DFT results

With r2SCAN, we obtain for Al₁₂Au₇Ca₂ (space group P3̄, no. 147) a principal component of the electric field gradient at the calcium site of -1.67 ×10²¹ V/m², a Ca-site field-gradient asymmetry parameter of 0.00, a magnitude of the Ca quadrupole coupling constant of 1.65 MHz and a highest zero-field quadrupole resonance frequency of the Ca nuclei of 0.353 MHz.
Calculations on MgCu2Zn6 (space group Immm) with r2SCAN yield a free-carrier plasma energy without interband screening of 7.79 eV, a smallest principal Drude plasma energy ħω_p of 7.58 eV, an energy of the lowest-lying plasmon of 12.44 eV, a LSPR quality factor −ε′/ε″ (λ = 633 nm) of 0.59, a percentage of solar radiation absorbed by an opaque slab of 22 % and a visible light transmission (VLT) through a 10 nm film of 16 %.
Calculations on Cu₄SnTe₄ (space group P3̄m1, no. 164) with r2SCAN+rVV10 yield a volume per atom of 24.0 Å³ per atom.
Calculations on GeTaY (space group P4/nmm, no. 129) with PBEsol yield a site magnetic moment (max.) of 0.17 μ_B, a μ_0M_s of 0.10 T, a magnitude of the spin polarization at the Fermi level of 10 % and an energy change from FM to the most stable non-FM ordering of 5 meV per magnetic atom.
Calculations on Mn₂Ni₃O₂₄P₆W (space group P1, no. 1) with r2SCAN+U yield a principal component of the electric field gradient at the tungsten site of -10.1 ×10²¹ V/m² and a W-site field-gradient asymmetry parameter of 0.87.
Calculations on Ba2Rh2Zn (space group Immm) with r2SCAN yield an imaginary part of the interband dielectric function at 3 eV of 16 and an imaginary part of the interband dielectric function at 5 eV of 4.5.
Calculations on B₂Ti₂V (space group P4/mbm, no. 127) with PBEsol yield a softest optical mode frequency at q = 0 (negative if unstable) of 207.8 cm^-1, an e-ph resistivity at 300 K (I ∥ ab) of 27.71 micro-ohm cm, a phonon-limited electrical resistivity ρ_c at 300 K of 17.93 micro-ohm cm, an e-ph coupling constant of 0.467 and an average distance an electron travels between collisions at 300 K of 3.827 nm.
Calculations on AgLa₃Zn₈ (space group R3m, no. 160) with r2SCAN yield a Drude plasma frequency of 3.11 eV, an rms Fermi velocity ⟨v_F²⟩^(1/2) of 4.02 ×10⁵ m/s, an electrical resistivity times electron MFP of 22.0 ×10⁻¹⁶ Ω m², a lowest free-carrier plasma energy of 2.91 eV, a ħω_p (max) of 3.20 eV and a resistivity–mean free path product along the best axis of 20.7 ×10⁻¹⁶ Ω m².
Calculations on the (201̄) face of O₁₁Sr₄V₄ (space group C2, no. 5) with r2SCAN (remark: may be polar) yield a specific surface energy of 1.10 J/m2.
Calculations on CdTe(001) contacted by Rh with r2SCAN with HSE06 band edges (remark: this method failed a lab check: a barrier's change between two contacts on one III–V crystal; this method failed a lab check: a barrier's change between two nitrides or other such compounds on Si or Ge) yield a barrier height Φ_Bn of 0.378 eV and a barrier height Φ_Bp of 0.865 eV.
Experimentally, SrCl2 (Fm-3m) has an electronic permittivity of 2.7 (fluorite, 80 K). Calculations on fluorite-type SrCl2 (space group Fm-3m) with r2SCAN0 yield a high-frequency relative permittivity of 2.65.
Calculations on WAl12 (space group Im-3) with r2SCAN yield a DOS at E_F with SOC of 0.27 per eV per atom and an atomisation energy per atom including spin-orbit effects of 3.96 eV atom⁻¹.